Calculated properties

We ran rev-vdW-DF2 on GeSnTe4 (Cmc21) and found that its unit cell volume is 744.1 Å³ and its number of formula units Z is 4. When Y7InSe5 (Cmcm) is calculated with r2SCAN+rVV10, the unit cell volume is 1314 Å³, the number of atoms in the cell is 52 and the volume per atom is 25.26 Å³. When CsK3Au2BiSb (Pm) is calculated with SevenNet-l3i5 (machine-learned potential) (remark: doubtful: it relaxed to a cell whose proportions differ from the given one's by over 8%), the unit cell volume (8 atoms) is 309.3 Å³. When HfVC (Pmn21) is calculated with BEEF-vdW, the unit cell volume (Z = 2) is 81.45 Å³.